First-principles data

r2SCAN meta-GGA run on MnCoSb (P4/nmm) finished: Mn 3d partial density of states at the Fermi level per eV per Mn atom = 0.18, Co 3d partial density of states at the Fermi level per eV per Co atom = 0.39, Sb 5s partial density of states at the Fermi level per eV per Sb atom = 0.032, Sb 5p partial density of states at the Fermi level per eV per Sb atom = 0.32
r²SCAN+SOC run on Zr5Ru (Cmmm), on the lattice of Nb5Ru finished: calculated energy band gap = 0.0 eV
r²SCAN+U+rVV10 run on Na2CuMnBr6 (P1) finished: saturation magnetization = 0.17 T
PET-OMAD-S+D3(BJ) (machine-learned potential) run on Sr3S2Te (P-3m1) finished: frequency of the lowest Γ-point optical mode (negative values denote imaginary frequencies) = 83.22 cm⁻¹